orthorhombic neodymium orthochromite
functional: r2SCAN+U
remark: 4f levels left out
distance to the convex hull: 0.0 meV per atom
crystallographic density Dx: 7.02 g/cm3
net magnetic moment excluding 4f moments: 0.00 μB per formula unit
experimental value: density 7.088 g/cm³ (perovskite, from unit-cell volume)

Mg2HgCdSe4 in I-42m, tetragonal, Li_Mg center
functional: r2SCAN+rVV10 with HSE06 band edges
transition level ε(0/-1) measured from the VBM: 0.38 eV
transition level ε(0/-1) measured down from the CBM: 1.60 eV

SrIr2Ga2B in P4/mmm, tetragonal
functional: r²SCAN
Vzz at the Sr nucleus: -2.22 ×10²¹ V/m²
Sr quadrupolar asymmetry parameter ηQ: 0.00
abs(CQ) for Sr: 16.3 MHz
highest pure quadrupole resonance frequency of strontium: 2.72 MHz
Vzz at the Ga nucleus: -2.33 ×10²¹ V/m²
Ga quadrupolar asymmetry parameter ηQ: 0.00

tetragonal HfH2 (101)/tetragonal ZnIn2Se4 (001) interface
functional: r2SCAN+rVV10 with HSE06 band edges
remark: this method failed a lab check: a barrier's change between two metals on one substrate
n-type barrier height: 0.40 eV
p-type barrier height: 1.42 eV

MnFe2Pd in P6_3/mmc, hexagonal
functional: r²SCAN
theoretical electronic band gap: 0.0 eV

Ti3AlN in Cmcm, (001) surface, ending in Ti over N and, on the other side, ending in TiAl over Ti
functional: r²SCAN
average surface energy of the two slab faces: 2.12 J/m²
directionally averaged mean tensile surface stress f: 2.8 N/m

BaAgInSe3 in P21/m, holes
functional: r2SCAN + SOC
remark: The undoped crystal's own electrons and holes change the coefficient by 10 μV/K or more up to 10¹⁸ per cm³ at 900 K, and the second set's often at heavier doping and lower temperature too. Those values hang on the gap, and on giving electrons and holes the same relaxation time. r2SCAN usually makes a gap too narrow. HSE06 gives these bands a gap of 1.30 eV
S at carrier concentration 1e+18 cm⁻³ and T = 300 K: 539 μV/K
S at carrier concentration 1e+19 cm⁻³ and T = 300 K: 343 μV/K
S at carrier concentration 1e+20 cm⁻³ and T = 300 K: 162 μV/K
S at carrier concentration 1e+21 cm⁻³ and T = 300 K: 20 μV/K

WMo3S6Se2 in Imm2, orthorhombic
functional: HSE06
theoretical direct band gap: 1.482 eV

La4AsPS2 in P2/m, monoclinic
functional: r2SCAN+rVV10
reflectivity at 450 nm: 28 %
reflectivity at 550 nm: 24 %
reflectivity at 633 nm: 15 %
reflectivity at 650 nm: 13 %

Zn3ScAlO6 in R3m, rhombohedral
functional: r²SCAN
shortest Al–O bond length: 1.86 Å
shortest Zn–O bond length: 1.95 Å
shortest Sc–O bond length: 2.12 Å

TiVC in P3m1, trigonal
functional: r²SCAN
ρλ figure of merit along the worst transport axis: 17.6 ×10⁻¹⁶ Ω m²
degree of transport spin polarisation: -41 %

V2FeNiGe2 in P-4m2, tetragonal
functional: r²SCAN
magnetization M: 0.0 μ_B/atom

KCoZnH6 in P312
functional: r²SCAN
Vzz at the H nucleus: 1.05 ×10²¹ V/m²
H quadrupolar asymmetry parameter ηQ: 0.53
abs(CQ) for H: 0.072 MHz
highest pure quadrupole resonance frequency of hydrogen: 0.064 MHz

K2Pu2SnS6 in C2/m, monoclinic
functional: r2SCAN+rVV10
volume magnetization μ0M: 0.38 T

Th2PON in P3m1
functional: r2SCAN+rVV10
magnetization M: 0.0 μ_B/atom

nickel digermanide in C2/m, monoclinic
functional: r²SCAN
absorptive part of the interband relative permittivity at 0.5 eV: 51
absorptive part of the interband relative permittivity at 0.75 eV: 40
absorptive part of the interband relative permittivity at 1 eV: 36
absorptive part of the interband relative permittivity at 1.25 eV: 35
absorptive part of the interband relative permittivity at 1.5 eV: 33
absorptive part of the interband relative permittivity at 2 eV: 32

Sc2GaSb in Cmcm, orthorhombic
functional: r²SCAN
DOS at the Fermi level (SOC included): 0.39 per eV per atom

Li2TlAsS4 in I-42m, tetragonal
functional: r²SCAN
E_form: -0.8 eV/atom

LaSiP2F in Pca2_1, orthorhombic
functional: r²SCAN
magnetization M: 0.0 μ_B/atom

iron monosilicide in Pm-3m, cubic, Ag_Fe center, 12.5% Ag
functional: HSE06
remark: doubtful: the cell isn't fully relaxed
N(E) within ~0.4 eV of EF: 0.358 states/eV per atom
near-EF spin polarization: -8.41 %
net spin magnetisation per cell: 7.68 μB
largest atomic spin magnetic moment: 1.563 μB

Ti5Re4Ga in P4/mmm, tetragonal
functional: r²SCAN
CIELAB lightness L*: 77
a* (CIELAB colour): 0.00
color parameter b*: 0.00
CIELAB chroma: 0.00

RbSmO2 in R-3m
functional: r²SCAN
Bader volume averaged over Rb sites: 23.9 Å^3
Bader volume averaged over Sm sites: 16.0 Å^3
Bader volume averaged over O sites: 16.4 Å^3

CaNiGe2 in Immm, orthorhombic
functional: r²SCAN
ρλ figure of merit along the worst transport axis: 51.1 ×10⁻¹⁶ Ω m²

Cs2CuAuCl6 in I4/mmm, tetragonal
functional: HSE06
theoretical electronic band gap: 0.8 eV

Cu2SiTe3 (13-3) surface in Cc, monoclinic
functional: r2SCAN+rVV10
remark: may be polar
γ_surf: 0.5 J/m²

BaSrCuSi in R3m, rhombohedral
functional: r2SCAN+rVV10
cohesion energy: 3.61 eV/atom
crystallographic density Dx: 3.95 g/cm3

Fe2NiPd in P4/mmm, tetragonal
functional: PBEsol
intrinsic (phonon-limited) resistivity along the easy transport direction at 300 K: 2.66 μΩ·cm
average phonon-limited current spin polarization: 87 %
magnitude of the mean phonon-limited current spin polarization: 87 %
maximum spin polarization of the phonon-limited current over all directions: 88 %

V2O3F3 in P1, triclinic
functional: r2SCAN+U
stiffness matrix element C24: 19.3 GPa
stiffness matrix element C25: -3.1 GPa
stiffness matrix element C26: 2.2 GPa
stiffness matrix element C34: -5.8 GPa
stiffness matrix element C35: -4.3 GPa
stiffness matrix element C36: -3.7 GPa

Zr2SSe2Te in P3m1, trigonal
functional: r2SCAN+D3(BJ)
lowest Γ-point phonon frequency excluding acoustic modes (imaginary reported as negative): 20.53 cm^-1

Ag2SnTe2 in C2/c, monoclinic
functional: r2SCAN+rVV10
occupied Te 5s band centre relative to the VBM: -11.43 eV
5p-projected electron count per Te site in the occupied bands: 4.5
occupied Te 5p band centre relative to the VBM: -2.79 eV

LiGeBO4 in I-4, tetragonal, V_B center
functional: HSE06
remark: further charges may be stable
transition level ε(+3/+1) measured from the VBM: 0.40 eV
transition level ε(+3/+1) measured down from the CBM: 6.38 eV
transition level ε(+1/0) measured from the VBM: 2.65 eV
transition level ε(+1/0) measured down from the CBM: 4.14 eV
transition level ε(0/-1) measured from the VBM: 2.79 eV
transition level ε(0/-1) measured down from the CBM: 3.99 eV

NbSi4C5 in I-4, tetragonal
functional: GFN1-xTB (tight binding)
average volume per atom: 12 Å^3/atom